[HSE] Rh3BSn (P4/mbm), (101) surface, 10.2 Å film: computed energy gap = 0.0 eV
[HSE] Ag6O(SeO4)2 (Fm-3m, #225): computed energy gap = 1.3 eV
[HSE] CuIrS2 (C2/m, #12): computed energy gap = 1.3 eV
[HISS+SOC] hexagonal K3Bi (P63/mmc): computed energy gap = 0.2 eV
[r²SCAN] Ga2B3P5 (Cm, #8): computed energy gap = 0.8 eV
[HSEsol] Ni5PtCu4Ga2 (C2/m, #12) (remark: doubtful: it relaxed to a cell whose proportions differ from the given one's by over 8%): computed energy gap = 0.0 eV
[r²SCAN] ordered LaCuAl0.5Ga2.5 (Amm2, #38), -1.2% uniaxial strain parallel to [001]: computed energy gap = 0.0 eV
[HSE] TaTi5Rh2 (P-4m2, #115): computed energy gap = 0.0 eV
[HSE] NiV2Te5 (Cmcm, #63): computed energy gap = 0.0 eV
[HSE] CaIrInSn (C2/m, #12): computed energy gap = 0.0 eV
[HSE12s] Mg2LaBiO6 (R3, #146), R3 ordering, 100% unlike pairs: computed energy gap = 3.4 eV
[TASK] ZrMo2O8 (C2/c): computed energy gap = 3.7 eV
[HSE] eta-Ti4Zn2N: computed energy gap = 0.0 eV
[AM05] Zn7Se2Te5 (C2/m): computed energy gap = 0.0 eV
[TM] AgSnGe2Te4 (P2/m, #10), uniaxial strain ∥ [010]: +1.5%, transverse dimensions constant: computed energy gap = 0.0 eV
[HSE] Li4MnHfO6 (C2): computed energy gap = 4.0 eV
[HSE] NiPt (P1, #1): computed energy gap = 0.0 eV [observed: Pt0.5Ni0.5 (alloy, disordered fcc, Fm-3m): band gap = 0 eV (a metal, no gap)]
[HSE] Ba2InAlTe5 (Cmc2_1, #36): computed energy gap = 1.4 eV
[HSE] PbNpF6 (Fm-3m, #225): computed energy gap = 4.2 eV
[HSE] Pd4BiSb (C2/m, #12): computed energy gap = 0.0 eV
[r²SCAN] Cu3VTeS3 (R3m, #160): computed energy gap = 0.9 eV
[HSE] AcRuO4Br (C2/m): computed energy gap = 2.0 eV
[HSE] Li13I17 (C2, #5): computed energy gap = 2.2 eV
[HSEsol+SOC] CoAl7 (P2/m, #10): computed energy gap = 0.0 eV